Calculated properties

Formula & Space group & Method & Result \\
\hline
LaAgCuGa3 & P-6m2 & DFT (PBEsol) & minimum optical phonon frequency ω$_{min}$ at the Γ point (imaginary modes negative) 54.41 1/cm; 300 K lattice-scattering resistivity in the basal plane 20.86 μΩ cm; e-ph resistivity at 300 K (I ∥ c) 18.26 μΩ cm; electron-phonon mass enhancement parameter λ 0.442; electronic mean free path at T = 300 K 7.937 nm \\
Hf2MoSiC4 & P3m1 & HSE06 hybrid DFT & minimum optical phonon frequency ω$_{min}$ at the Γ point (imaginary modes negative) 31.89 1/cm \\
Sr2Zn2O2SeTe & P3m1 & PET-OMat-S (machine-learned potential) & minimum optical phonon frequency ω$_{min}$ at the Γ point (imaginary modes negative) 41.84 1/cm; κ$_l$,avg (300 K) 2.839 W/(m K); lattice thermal conductivity κ$_⊥$ (normal to c) at 300 K 3.618 W/(m K); lattice contribution to the c-axis thermal conductivity at 300 K 1.279 W/(m K); mean phonon thermal conductivity κ$_{ph}$ at 300 K, excluding phonon-isotope scattering 2.876 W/(m K) \\
Ca2MgSbAs & Cmc21 & DFT (PBEsol) & minimum optical phonon frequency ω$_{min}$ at the Γ point (imaginary modes negative) 68.29 1/cm \\